Calculated properties

With GFN1-xTB (tight binding), we obtain for ordered Ga₁.₅Al₀.₅O₃ (R3) a cell volume V (hexagonal axes) of 309.9 Å³ and a number of atoms in the cell of 30.